{"compound": "Fm-3m Cu(100) on Pna21 ZnGeN2(010)", "method": "r2SCAN+rVV10", "shortest nearest-neighbour distance across the interface [Å]": 1.98, "interface dipole (ID) [eV]": -0.371}
{"compound": "I4/mmm WSi₂ (001) on Pmn2₁ Cu₂HgSiSe₄ (010)", "method": "r2SCAN+rVV10", "shortest nearest-neighbour distance across the interface [Å]": 2.30, "interface dipole (ID) [eV]": 0.0657}
{"compound": "Fm3̄m Al (100) on Fm3̄m NaI (100)", "method": "r2SCAN+rVV10", "shortest nearest-neighbour distance across the interface [Å]": 3.54, "interface dipole (ID) [eV]": 0.269}
{"compound": "Pm3̄m MgAu (110) on R3̄m B (101̄1)", "method": "r2SCAN+rVV10", "shortest nearest-neighbour distance across the interface [Å]": 2.25}
{"compound": "Pnma ZrGe (001) on I4/mcm BaTe₂ (101)", "method": "r2SCAN+rVV10", "shortest nearest-neighbour distance across the interface [Å]": 2.66, "interface dipole (ID) [eV]": -0.46}
{"compound": "P6₃/mmc MnAs (101̄0) on Pn3̄m Ag₂O (110)", "method": "r2SCAN+rVV10", "shortest nearest-neighbour distance across the interface [Å]": 1.81, "interface dipole (ID) [eV]": 0.305}
{"compound": "P6₃/mmc Re (0001) on P6₃/mmc BaNiO₃ (101̄0)", "method": "r2SCAN+rVV10", "shortest nearest-neighbour distance across the interface [Å]": 1.82, "interface dipole (ID) [eV]": 2.37}
{"compound": "Pm3̄m YB₆ (110) on Pm3̄m KMgF₃ (110), lattice match 2", "method": "r2SCAN+rVV10", "shortest nearest-neighbour distance across the interface [Å]": 2.18, "interface dipole (ID) [eV]": 0.0258}
{"compound": "Pmmn Cu₃Sn (001) on I4₁md NbP (001)", "method": "r2SCAN+rVV10", "shortest nearest-neighbour distance across the interface [Å]": 2.52}
{"compound": "P4/mbm Hf₃Si₂ (100) on P4₂/nmc ZrO₂ (001)", "method": "r2SCAN+rVV10", "shortest nearest-neighbour distance across the interface [Å]": 1.99, "interface dipole (ID) [eV]": -0.189}
{"compound": "Pm3̄m LuMg (110) on P4̄m2 Si₃Ge (112) [diamond structure (110)]", "method": "r2SCAN+rVV10", "shortest nearest-neighbour distance across the interface [Å]": 2.72, "interface dipole (ID) [eV]": -1.02}
{"compound": "P4/mmm NbIr (100) on Fd3̄m ZnGa₂O₄ (100)", "method": "r2SCAN+rVV10", "shortest nearest-neighbour distance across the interface [Å]": 2.01}
{"compound": "P4̄3m Cu₃TaS₄ (100) on P4₂/nmc ZrO₂ (001)", "method": "r2SCAN+rVV10", "shortest nearest-neighbour distance across the interface [Å]": 1.88}
{"compound": "Pm3̄m Ti₃AlN (100) on P4₂/mnm SnO₂ (100), lattice match 3", "method": "r2SCAN+rVV10", "shortest nearest-neighbour distance across the interface [Å]": 1.79, "interface dipole (ID) [eV]": -2.11}
{"compound": "Pm3̄m SrTl (111) on P3̄m1 Ge₂As₂Te₅ (0001)", "method": "r2SCAN+rVV10", "shortest nearest-neighbour distance across the interface [Å]": 2.97, "interface dipole (ID) [eV]": -1.15}
{"compound": "Pm3̄m LaZn (111) on Pn3̄m SiC₂N₄ (111)", "method": "r2SCAN+rVV10", "shortest nearest-neighbour distance across the interface [Å]": 2.71}
{"compound": "Fm-3m ScS(100) on C2/m Sb2AsS2(20-1)", "method": "r2SCAN+rVV10", "shortest nearest-neighbour distance across the interface [Å]": 2.88, "interface dipole (ID) [eV]": -1.08}
{"compound": "P63/mmc Zr3Al3C5(0001) on Cmc21 SrBi2Ta2O9(100)", "method": "r2SCAN+rVV10", "shortest nearest-neighbour distance across the interface [Å]": 1.76, "interface dipole (ID) [eV]": -1.91}
{"compound": "Pm3̄m Ba₃SnO (100) on Pnma Ca₂GeO₄ (010)", "method": "r2SCAN+rVV10", "shortest nearest-neighbour distance across the interface [Å]": 2.18, "interface dipole (ID) [eV]": 0.89}
{"compound": "Fd-3m Bi2Ir2O7(111) on Pmn21 Cu2CdSiS4(010)", "method": "r2SCAN+rVV10", "shortest nearest-neighbour distance across the interface [Å]": 2.02, "interface dipole (ID) [eV]": -0.372}
{"compound": "Fd3̄m MgAl₂O₄ (100) on F4̄3m InP (100), lattice match 2", "method": "r2SCAN+rVV10", "shortest nearest-neighbour distance across the interface [Å]": 2.14}
{"compound": "Pm3̄m Ti₃InN (110) on I4̄2d ZnSnP₂ (110)", "method": "r2SCAN+rVV10", "shortest nearest-neighbour distance across the interface [Å]": 2.31, "interface dipole (ID) [eV]": -1.39}
{"compound": "Fm3̄m TaC (100) on I4̄2d ZnSnSb₂ (100)", "method": "r2SCAN+rVV10", "shortest nearest-neighbour distance across the interface [Å]": 2.40, "interface dipole (ID) [eV]": -0.753}
{"compound": "P2₁/m Pt₆Si₅ (001) on Pmc2₁ AlGaN₂ (010) [wurtzite (10-10)]", "method": "r2SCAN+rVV10", "shortest nearest-neighbour distance across the interface [Å]": 1.82, "interface dipole (ID) [eV]": 0.79}